Calculated properties

r2SCAN + SOC predicts that negative charge carriers (e⁻) in benitoite-type CaKP3O9 has a Seebeck coefficient at 300 K (doping 1e+18 per cm³) of -414 μV/K, a Seebeck coefficient at 300 K (doping 1e+19 per cm³) of -222 μV/K and a Seebeck coefficient at 300 K (doping 1e+20 per cm³) of -73 μV/K.

HSE06 + SOC gives negative charge carriers (e⁻) in discandium trisulfide (P-1) a Seebeck coefficient at 300 K (doping 1e+18 per cm³) of -632 μV/K, a Seebeck coefficient at 300 K (doping 1e+19 per cm³) of -433 μV/K, a Seebeck coefficient at 300 K (doping 1e+20 per cm³) of -237 μV/K and a Seebeck coefficient at 300 K (doping 1e+21 per cm³) of -55 μV/K.

r2SCAN + SOC predicts that negative charge carriers (e⁻) in cadmium monosulfide (P63mc) has a Seebeck coefficient at 300 K (doping 1e+18 per cm³) of -262 μV/K and a Seebeck coefficient at 300 K (doping 1e+19 per cm³) of -100 μV/K.

HSE06 + SOC predicts that holes in SrAuScTe3 (P21/m) has a Seebeck coefficient at 300 K (doping 1e+18 per cm³) of 364 μV/K, a Seebeck coefficient at 300 K (doping 1e+19 per cm³) of 181 μV/K, a Seebeck coefficient at 300 K (doping 1e+20 per cm³) of 61 μV/K and a Seebeck coefficient at 300 K (doping 1e+21 per cm³) of 19 μV/K.

r2SCAN + SOC gives mobile holes (h⁺) in SnCdCu2Te3S (Cm) (remark: The undoped crystal's own electrons and holes change the coefficient by 10 μV/K or more up to 10¹⁸ per cm³ at 300 K, up to 10¹⁹ at 600 K and up to 10²⁰ at 900 K, and the second set's often at heavier doping and lower temperature too. Those values, of which some even have their sign reversed, hang on the gap, and on giving electrons and holes the same relaxation time. r2SCAN usually makes a gap too narrow. HSE06 gives these bands a gap of 0.62 eV) a Seebeck coefficient at 300 K (doping 1e+18 per cm³) of 134 μV/K, a Seebeck coefficient at 300 K (doping 1e+19 per cm³) of 236 μV/K, a Seebeck coefficient at 300 K (doping 1e+20 per cm³) of 109 μV/K and a Seebeck coefficient at 300 K (doping 1e+21 per cm³) of 46 μV/K.

HSE06 + SOC predicts that mobile holes (h⁺) in Ti2ZnCaO6 (C2/c) has a Seebeck coefficient at 300 K (doping 1e+18 per cm³) of 659 μV/K, a Seebeck coefficient at 300 K (doping 1e+19 per cm³) of 461 μV/K, a Seebeck coefficient at 300 K (doping 1e+20 per cm³) of 267 μV/K and a Seebeck coefficient at 300 K (doping 1e+21 per cm³) of 104 μV/K.

r2SCAN + SOC gives electrons in GeAs2O7 (P-1) a Seebeck coefficient at 300 K (doping 1e+18 per cm³) of -390 μV/K, a Seebeck coefficient at 300 K (doping 1e+19 per cm³) of -201 μV/K and a Seebeck coefficient at 300 K (doping 1e+20 per cm³) of -62 μV/K.

HSE06 + SOC gives mobile holes (h⁺) in Te2Se (R3m) a Seebeck coefficient at 300 K (doping 1e+18 per cm³) of 574 μV/K, a Seebeck coefficient at 300 K (doping 1e+19 per cm³) of 380 μV/K, a Seebeck coefficient at 300 K (doping 1e+20 per cm³) of 215 μV/K and a Seebeck coefficient at 300 K (doping 1e+21 per cm³) of 97 μV/K.

HSE06 + SOC predicts that holes in Ga2S3 (Imm2) has a Seebeck coefficient at 300 K (doping 1e+18 per cm³) of 573 μV/K, a Seebeck coefficient at 300 K (doping 1e+19 per cm³) of 376 μV/K, a Seebeck coefficient at 300 K (doping 1e+20 per cm³) of 191 μV/K and a Seebeck coefficient at 300 K (doping 1e+21 per cm³) of 62 μV/K.

r2SCAN + SOC predicts that mobile holes (h⁺) in antiperovskite AlEr3C (remark: The undoped crystal's own electrons and holes change the coefficient by 10 μV/K or more up to 10²⁰ per cm³ at 300 K, up to 10²¹ at 600 K and up to 10²¹ at 900 K, and the second set's often at heavier doping and lower temperature too. Those values, of which some even have their sign reversed, hang on the overlap, and on giving electrons and holes the same relaxation time. r2SCAN can close a real gap. In the DFT code and without spin-orbit coupling, HSE06 gives these bands no gap) has a Seebeck coefficient at 300 K (doping 1e+18 per cm³) of -34 μV/K, a Seebeck coefficient at 300 K (doping 1e+19 per cm³) of -32 μV/K, a Seebeck coefficient at 300 K (doping 1e+20 per cm³) of -15 μV/K and a Seebeck coefficient at 300 K (doping 1e+21 per cm³) of 49 μV/K.

r2SCAN + SOC gives electrons in Ge2SeS3 (Cm) a Seebeck coefficient at 300 K (doping 1e+18 per cm³) of -428 μV/K, a Seebeck coefficient at 300 K (doping 1e+19 per cm³) of -236 μV/K, a Seebeck coefficient at 300 K (doping 1e+20 per cm³) of -82 μV/K and a Seebeck coefficient at 300 K (doping 1e+21 per cm³) of -32 μV/K.

HSE06 + SOC predicts that electrons in LiAs (P21/c) has a Seebeck coefficient at 300 K (doping 1e+18 per cm³) of -480 μV/K, a Seebeck coefficient at 300 K (doping 1e+19 per cm³) of -285 μV/K, a Seebeck coefficient at 300 K (doping 1e+20 per cm³) of -116 μV/K and a Seebeck coefficient at 300 K (doping 1e+21 per cm³) of -50 μV/K.

HSE06 + SOC predicts that mobile holes (h⁺) in ZnCuYAs2 (P3m1) has a Seebeck coefficient at 300 K (doping 1e+18 per cm³) of 308 μV/K, a Seebeck coefficient at 300 K (doping 1e+19 per cm³) of 155 μV/K and a Seebeck coefficient at 300 K (doping 1e+20 per cm³) of 68 μV/K.

HSE06 + SOC predicts that mobile holes (h⁺) in ZrAsO4F (C2/m) (remark: The holes are so heavy that they may hop rather than move in bands, which the calculation assumes) has a Seebeck coefficient at 300 K (doping 1e+18 per cm³) of 785 μV/K, a Seebeck coefficient at 300 K (doping 1e+19 per cm³) of 587 μV/K, a Seebeck coefficient at 300 K (doping 1e+20 per cm³) of 388 μV/K and a Seebeck coefficient at 300 K (doping 1e+21 per cm³) of 189 μV/K.

HSE06 + SOC predicts that mobile holes (h⁺) in hydrophilite (calcium dichloride) has a Seebeck coefficient at 300 K (doping 1e+18 per cm³) of 676 μV/K, a Seebeck coefficient at 300 K (doping 1e+19 per cm³) of 480 μV/K, a Seebeck coefficient at 300 K (doping 1e+20 per cm³) of 299 μV/K and a Seebeck coefficient at 300 K (doping 1e+21 per cm³) of 163 μV/K.

r2SCAN + SOC predicts that mobile holes (h⁺) in PtSr2TeO6 (C2/m) has a Seebeck coefficient at 300 K (doping 1e+18 per cm³) of 708 μV/K, a Seebeck coefficient at 300 K (doping 1e+19 per cm³) of 510 μV/K, a Seebeck coefficient at 300 K (doping 1e+20 per cm³) of 312 μV/K and a Seebeck coefficient at 300 K (doping 1e+21 per cm³) of 120 μV/K.

r2SCAN + SOC predicts that holes in Ag4TiSe4 (I-42m) (remark: The undoped crystal's own electrons and holes change the coefficient by 10 μV/K or more up to 10¹⁸ per cm³ at 900 K, and the second set's often at heavier doping and lower temperature too. Those values hang on the gap, and on giving electrons and holes the same relaxation time. r2SCAN usually makes a gap too narrow) has a Seebeck coefficient at 300 K (doping 1e+18 per cm³) of 603 μV/K, a Seebeck coefficient at 300 K (doping 1e+19 per cm³) of 405 μV/K, a Seebeck coefficient at 300 K (doping 1e+20 per cm³) of 210 μV/K and a Seebeck coefficient at 300 K (doping 1e+21 per cm³) of 66 μV/K.

HSE06 + SOC predicts that holes in Mg2CoH5 (P4/nmm) has a Seebeck coefficient at 300 K (doping 1e+18 per cm³) of 584 μV/K, a Seebeck coefficient at 300 K (doping 1e+19 per cm³) of 386 μV/K, a Seebeck coefficient at 300 K (doping 1e+20 per cm³) of 195 μV/K and a Seebeck coefficient at 300 K (doping 1e+21 per cm³) of 56 μV/K.

HSE06 + SOC gives negative charge carriers (e⁻) in stannic sulfide (R-3m) a Seebeck coefficient at 300 K (doping 1e+18 per cm³) of -554 μV/K, a Seebeck coefficient at 300 K (doping 1e+19 per cm³) of -356 μV/K, a Seebeck coefficient at 300 K (doping 1e+20 per cm³) of -167 μV/K and a Seebeck coefficient at 300 K (doping 1e+21 per cm³) of -31 μV/K.

HSE06 hybrid DFT predicts that mobile holes (h⁺) in PrBa2SbO6 (R-3) has a Seebeck coefficient at 300 K (doping 1e+18 per cm³) of 778 μV/K, a Seebeck coefficient at 300 K (doping 1e+19 per cm³) of 580 μV/K, a Seebeck coefficient at 300 K (doping 1e+20 per cm³) of 382 μV/K and a Seebeck coefficient at 300 K (doping 1e+21 per cm³) of 187 μV/K.

r2SCAN + SOC gives mobile holes (h⁺) in 3R-tantalum carbosulfide (R-3m) (remark: The undoped crystal's own electrons and holes change the coefficient by 10 μV/K or more up to 10²¹ per cm³ at 300 K, up to 10²¹ at 600 K and up to 10²¹ at 900 K, and the second set's often at heavier doping and lower temperature too. Those values, of which some even have their sign reversed, hang on the overlap, and on giving electrons and holes the same relaxation time. r2SCAN can close a real gap) a Seebeck coefficient at 300 K (doping 1e+18 per cm³) of -11 μV/K, a Seebeck coefficient at 300 K (doping 1e+19 per cm³) of -12 μV/K, a Seebeck coefficient at 300 K (doping 1e+20 per cm³) of -12 μV/K and a Seebeck coefficient at 300 K (doping 1e+21 per cm³) of -12 μV/K.

r2SCAN + SOC predicts that mobile holes (h⁺) in Ga2TeSe2 (I41md) has a Seebeck coefficient at 300 K (doping 1e+18 per cm³) of 424 μV/K, a Seebeck coefficient at 300 K (doping 1e+19 per cm³) of 236 μV/K, a Seebeck coefficient at 300 K (doping 1e+20 per cm³) of 103 μV/K and a Seebeck coefficient at 300 K (doping 1e+21 per cm³) of 71 μV/K.

HSE06 + SOC gives mobile holes (h⁺) in AgYBaS3 (Cmcm) a Seebeck coefficient at 300 K (doping 1e+18 per cm³) of 485 μV/K, a Seebeck coefficient at 300 K (doping 1e+19 per cm³) of 294 μV/K, a Seebeck coefficient at 300 K (doping 1e+20 per cm³) of 144 μV/K and a Seebeck coefficient at 300 K (doping 1e+21 per cm³) of 60 μV/K.

r2SCAN + SOC predicts that negative charge carriers (e⁻) in BaAl2O7B2 (R32) has a Seebeck coefficient at 300 K (doping 1e+18 per cm³) of -415 μV/K, a Seebeck coefficient at 300 K (doping 1e+19 per cm³) of -223 μV/K and a Seebeck coefficient at 300 K (doping 1e+20 per cm³) of -74 μV/K.

HSE06 + SOC predicts that negative charge carriers (e⁻) in thallium(I) metaphosphate (P21/c) has a Seebeck coefficient at 300 K (doping 1e+18 per cm³) of -494 μV/K, a Seebeck coefficient at 300 K (doping 1e+19 per cm³) of -298 μV/K and a Seebeck coefficient at 300 K (doping 1e+20 per cm³) of -122 μV/K.

HSE06 + SOC predicts that negative charge carriers (e⁻) in SnZnLi2 (Fm-3m) has a Seebeck coefficient at 300 K (doping 1e+18 per cm³) of 1 μV/K, a Seebeck coefficient at 300 K (doping 1e+19 per cm³) of 1 μV/K, a Seebeck coefficient at 300 K (doping 1e+20 per cm³) of 1 μV/K and a Seebeck coefficient at 300 K (doping 1e+21 per cm³) of 2 μV/K.

r2SCAN + SOC predicts that negative charge carriers (e⁻) in Al4CaBaO8 (P-31m) has a Seebeck coefficient at 300 K (doping 1e+18 per cm³) of -379 μV/K, a Seebeck coefficient at 300 K (doping 1e+19 per cm³) of -191 μV/K and a Seebeck coefficient at 300 K (doping 1e+20 per cm³) of -56 μV/K.

HSE06 + SOC gives negative charge carriers (e⁻) in Ag2CaSiTe4 (I-42m) a Seebeck coefficient at 300 K (doping 1e+18 per cm³) of -387 μV/K, a Seebeck coefficient at 300 K (doping 1e+19 per cm³) of -221 μV/K, a Seebeck coefficient at 300 K (doping 1e+20 per cm³) of -109 μV/K and a Seebeck coefficient at 300 K (doping 1e+21 per cm³) of -56 μV/K.

r2SCAN + SOC predicts that mobile holes (h⁺) in Ti2SrO5 (C2) has a Seebeck coefficient at 300 K (doping 1e+18 per cm³) of 689 μV/K, a Seebeck coefficient at 300 K (doping 1e+19 per cm³) of 491 μV/K, a Seebeck coefficient at 300 K (doping 1e+20 per cm³) of 292 μV/K and a Seebeck coefficient at 300 K (doping 1e+21 per cm³) of 90 μV/K.

r2SCAN + SOC predicts that mobile holes (h⁺) in AuBaSb (P63/mmc) (remark: The undoped crystal's own electrons and holes change the coefficient by 10 μV/K or more up to 10²⁰ per cm³ at 300 K, up to 10²⁰ at 600 K and up to 10²⁰ at 900 K, and the second set's often at heavier doping and lower temperature too. Those values, of which some even have their sign reversed, hang on the overlap, and on giving electrons and holes the same relaxation time. r2SCAN can close a real gap) has a Seebeck coefficient at 300 K (doping 1e+18 per cm³) of 17 μV/K, a Seebeck coefficient at 300 K (doping 1e+19 per cm³) of 21 μV/K and a Seebeck coefficient at 300 K (doping 1e+21 per cm³) of 18 μV/K.

r2SCAN + SOC predicts that mobile holes (h⁺) in barium hexafluoroantimonate (P-1) (remark: The holes are so heavy that they may hop rather than move in bands, which the calculation assumes) has a Seebeck coefficient at 300 K (doping 1e+18 per cm³) of 836 μV/K, a Seebeck coefficient at 300 K (doping 1e+19 per cm³) of 637 μV/K, a Seebeck coefficient at 300 K (doping 1e+20 per cm³) of 439 μV/K and a Seebeck coefficient at 300 K (doping 1e+21 per cm³) of 240 μV/K.

HSE06 + SOC gives mobile holes (h⁺) in orthorhombic antiperovskite Sr3SiO a Seebeck coefficient at 300 K (doping 1e+18 per cm³) of 438 μV/K, a Seebeck coefficient at 300 K (doping 1e+19 per cm³) of 252 μV/K, a Seebeck coefficient at 300 K (doping 1e+20 per cm³) of 102 μV/K and a Seebeck coefficient at 300 K (doping 1e+21 per cm³) of 20 μV/K.